* YTiAg4 [Cmmm]: HSE06 calculated Eg 0.00 eV
* Mo2O11P2 [Pnma, #62], V_O defect, Wyck. 4c, x/a = 0.05, y/b = 0.25, z/c = 0.08: HSE06 (remark: further charges may be stable) ε(2+/+) − Ev 1.78 eV, Ec − ε(2+/+) 2.44 eV, ε(+/0) − Ev 3.25 eV
* GaPd12Cr3 [P4/mmm, #123]: r²SCAN average volume of chromium atoms by Bader partitioning 10.7 Å3, average volume of palladium atoms by Bader partitioning 16.0 Å3, average volume of gallium atoms by Bader partitioning 11.9 Å3
* OsHfSi [Ima2, #46]: r²SCAN volumetric mass density 14.13 g/cm³, decomposition energy (negative if stable) -115 meV per atom, atomisation energy per atom 7.29 eV atom⁻¹, electronic density of states at the Fermi level N(EF) 0.26 per eV per atom
* Cu3Sr2O5 [Cmmm, #65], Rb_Sr defect, 1 in every 8 substituted: BEEF-vdW N(E) within ~0.4 eV of EF 0.287 states/eV per atom
* Sr5P8 [C2/m, #12]: r2SCAN+rVV10 and r2SCAN Frohlich coupling strength for holes 1.41, Eb (hole polaron) 35 meV, m* (hole polaron) 0.91 m_0, average longitudinal optical (LO) phonon energy 24 meV
* NiFeGe [P6_3/mmc, #194]: r²SCAN Vzz at the Fe nucleus -5.56 ×10²¹ V/m², quadrupole asymmetry parameter for iron 0.48, Vzz at the Ni nucleus 0.62 ×10²¹ V/m², quadrupole asymmetry parameter for nickel 0.91, Ni quadrupolar coupling magnitude 2.42 MHz, frequency of the uppermost Ni NQR line 1.37 MHz
* double perovskite NbGdSr2O6: r²SCAN hole effective mass at 2° from the c axis 3.2 m_0, b-axis hole mass mh,b 3.7 m_0, hole effective mass at 2 degrees from the direction perpendicular to the bc plane 4.3 m_0